{"formula": "Rh6PtGa", "sg": "C2/m", "xc": "DFT (r2SCAN)", "shear modulus [GPa]": 112, "elastic modulus [GPa]": 294, "transverse contraction ratio": 0.31, "calculated density [g/cc]": 13.1, "K [GPa]": 261, "universal anisotropy": 0.38}
{"formula": "HfFe6Sn6", "sg": "P6/mmm", "xc": "DFT (r2SCAN)", "shear modulus [GPa]": 64.9, "elastic modulus [GPa]": 164, "transverse contraction ratio": 0.26, "calculated density [g/cc]": 9.19, "K [GPa]": 114, "universal anisotropy": 0.36}